Calculated properties

## Pb2CaNAs (space group P4/mmm)
DFT (PBEsol) results
volume of the unit cell (5 atoms): 113.2 Å³

## BaSrInSbO6 (space group F-43m)
DFT (r2SCAN) results
volume of the unit cell: 556.4 Å³
number of formula units Z: 4

## potassium gadolinium iodide (K3GdI6) (space group P2_1/c)
DFT (r2SCAN) results
volume of the unit cell: 898.6 Å³
number of formula units Z: 2

## HfTaSiGe (space group Pmmm)
PET-OMAD-S (machine-learned potential) results
volume of the unit cell (8 atoms): 134.6 Å³

## tantalum selenide (TaSe) (space group R-3m)
r²SCAN+rVV10 results
volume of the unit cell (hexagonal axes, 12 atoms): 252.1 Å³
volume per atom: 21.01 Å³

## double perovskite Ba2CaTeO6
r²SCAN+SOC results
volume of the unit cell: 594.7 Å³
number of formula units Z: 4
volume per atom: 14.87 Å³

## barium bismuth selenide (Ba4Bi2Se) (space group I4/mmm)
DFT (PBEsol) results
volume of the unit cell (Z = 2): 636.1 Å³

## Ti2TaZn2 (space group I4/mmm)
DFT (r2SCAN) results
volume of the unit cell (10 atoms): 160.7 Å³

## tin germanide (SnGe4) (space group R3m)
CHGNet 0.3.0 (machine-learned potential) results
volume of the unit cell (hexagonal axes): 782.9 Å³
number of formula units Z: 6

## ZnInGaSe2Te2 (space group C2)
DFT (PBEsol) results
volume of the unit cell (Z = 2): 396.8 Å³

## zirconium palladium hydride (Zr2PdH2) (space group I4/mmm)
SevenNet-0 (machine-learned potential) results
volume of the unit cell: 131.2 Å³
number of formula units Z: 2
volume per atom: 13.12 Å³

## Al2Sn2O7 (space group C2/c)
DFT (r2SCAN) results
volume of the unit cell: 567.2 Å³
number of atoms in the cell: 44

## BaWF6 (space group Fm-3m)
DFT (PBE) results
volume of the unit cell (32 atoms): 773.5 Å³

## SiGe3O8 (space group C2)
DFT (PBEsol) results
volume of the unit cell: 353.7 Å³
number of formula units Z: 2

## ordered Mg0.75Zn0.25O (space group R-3m)
DFT (PBEsol) results
volume of the unit cell (hexagonal axes): 226.5 Å³
number of atoms in the cell: 24

## barium silver phosphide (BaAgP) (space group P6_3/mmc)
BEEF-vdW results
volume of the unit cell: 161.6 Å³
number of atoms in the cell: 6
volume per atom: 26.94 Å³